## tetragonal MoSi2(101)/orthorhombic ZnAs(001)
r2SCAN+rVV10 results
smallest cross-interface atomic separation: 2.41 Å
dipole-induced potential shift at the interface: 0.56 eV

## rhombohedral PdCoO2(0001)/cubic Rb2TeCl6(111)
r2SCAN+rVV10 results
smallest cross-interface atomic separation: 2.30 Å
dipole-induced potential shift at the interface: 0.08 eV

## cubic Ag(110)/orthorhombic PbBi2S4(100)
r2SCAN+rVV10 results
smallest cross-interface atomic separation: 2.42 Å
dipole-induced potential shift at the interface: -0.195 eV

## cubic HfN(100)/cubic BeSe(100)
r2SCAN+rVV10 results
smallest cross-interface atomic separation: 1.64 Å
dipole-induced potential shift at the interface: -1.60 eV

## tetragonal NbAs(001)/cubic YPd3(110)
r2SCAN+rVV10 results
smallest cross-interface atomic separation: 2.44 Å

## cubic Au(111)/trigonal CaMg2As2(10-11), coincidence cell 3
r2SCAN+rVV10 results
smallest cross-interface atomic separation: 2.57 Å
dipole-induced potential shift at the interface: 1.97 eV

## cubic TaC(100)/cubic K2SnCl6(100)
r2SCAN+rVV10 results
smallest cross-interface atomic separation: 2.77 Å
dipole-induced potential shift at the interface: 0.0423 eV

## cubic ScSb(100)/tetragonal TaP(001)
r2SCAN+rVV10 results
smallest cross-interface atomic separation: 2.75 Å
contact potential difference: -0.270 eV

## Im-3m Fe(100) on P4/nmm BaHfN2(001)
r2SCAN+rVV10 results
smallest cross-interface atomic separation: 2.01 Å
dipole-induced potential shift at the interface: 3.20 eV

## cubic SrMg(110)/cubic SrF2(111), coincidence cell 4
r2SCAN+rVV10 results
smallest cross-interface atomic separation: 2.19 Å
dipole-induced potential shift at the interface: 1.01 eV

## hexagonal Cd(0001)/trigonal HfSe2(0001)
r2SCAN+rVV10 results
smallest cross-interface atomic separation: 2.97 Å
dipole-induced potential shift at the interface: -1.12 eV

## cubic Cu(100)/orthorhombic SrSi6N8(010)
r2SCAN+rVV10 results
smallest cross-interface atomic separation: 1.99 Å
dipole-induced potential shift at the interface: -0.344 eV

## tetragonal TiAl(001)/tetragonal Cu2ZnSiTe4(001)
r2SCAN+rVV10 results
smallest cross-interface atomic separation: 2.52 Å
dipole-induced potential shift at the interface: -0.06 eV

## cubic NdS(100)/orthorhombic Sr2Ta2O7(010)
r2SCAN+rVV10 results
smallest cross-interface atomic separation: 2.32 Å
dipole-induced potential shift at the interface: -0.72 eV

## tetragonal TiAl3(112)/cubic AlP(110)
r2SCAN+rVV10 results
smallest cross-interface atomic separation: 2.44 Å
dipole-induced potential shift at the interface: -0.44 eV

## hexagonal PtSn(10-10)/hexagonal CaAgP(10-10)
r2SCAN+rVV10 results
smallest cross-interface atomic separation: 2.50 Å
dipole-induced potential shift at the interface: 0.64 eV

## cubic YAg(111)/rhombohedral Bi2Te3(0001)
r2SCAN+rVV10 results
smallest cross-interface atomic separation: 3.01 Å

## cubic YAg(110)/orthorhombic RbO(011)
r2SCAN+rVV10 results
smallest cross-interface atomic separation: 2.07 Å
dipole-induced potential shift at the interface: 3.52 eV

## Fm-3m Cu(111) on P-6m2 GaSe(0001)
r2SCAN+rVV10 results
smallest cross-interface atomic separation: 2.46 Å
dipole-induced potential shift at the interface: 0.874 eV

## cubic Pd(111)/hexagonal MnTe(0001)
r2SCAN+rVV10 results
smallest cross-interface atomic separation: 2.51 Å
dipole-induced potential shift at the interface: 0.0200 eV

## Pm-3m TaIr3(100) on F-43m AlSb(100)
r2SCAN+rVV10 results
smallest cross-interface atomic separation: 2.44 Å
dipole-induced potential shift at the interface: 0.551 eV

## Fm-3m Ag(110) on I4/mmm Ca4P2O(110), fit 3
r2SCAN+rVV10 results
smallest cross-interface atomic separation: 2.38 Å
dipole-induced potential shift at the interface: 2.53 eV

## cubic NiAl(110)/cubic PbTiO3(100)
r2SCAN+rVV10 results
smallest cross-interface atomic separation: 1.90 Å
dipole-induced potential shift at the interface: 1.02 eV

## cubic TaN(100)/tetragonal TeO2(101)
r2SCAN+rVV10 results
smallest cross-interface atomic separation: 1.87 Å
dipole-induced potential shift at the interface: -0.98 eV

## hexagonal Ti2GaN(0001)/trigonal La2O2S(0001)
r2SCAN+rVV10 results
smallest cross-interface atomic separation: 2.01 Å
dipole-induced potential shift at the interface: 2.81 eV

## cubic Nb3Pt(100)/cubic KF(100)
r2SCAN+rVV10 results
smallest cross-interface atomic separation: 2.12 Å
dipole-induced potential shift at the interface: 3.22 eV

## tetragonal Nb3B2(100)/tetragonal BaAu2O4(101)
r2SCAN+rVV10 results
smallest cross-interface atomic separation: 1.41 Å
dipole-induced potential shift at the interface: -0.54 eV

## R-3m Bi4Se3(0001) on Ibam SiSe2(100)
r2SCAN+rVV10 results
smallest cross-interface atomic separation: 3.67 Å
dipole-induced potential shift at the interface: 0.122 eV

## tetragonal IrO2(101)/monoclinic MgV2O6(001)
r2SCAN+rVV10 results
smallest cross-interface atomic separation: 1.91 Å
dipole-induced potential shift at the interface: 0.78 eV

## cubic TiN(100)/monoclinic Y2Si2O7(010)
r2SCAN+rVV10 results
smallest cross-interface atomic separation: 2.26 Å
dipole-induced potential shift at the interface: 0.758 eV

## P63/mmc Ti2AlN(0001) on Fm-3m ThO2(111)
r2SCAN+rVV10 results
smallest cross-interface atomic separation: 2.13 Å
dipole-induced potential shift at the interface: 2.88 eV

## tetragonal XeF2(211)/trigonal SiO2(10-11), coincidence cell 3
r2SCAN+rVV10 results
smallest cross-interface atomic separation: 1.58 Å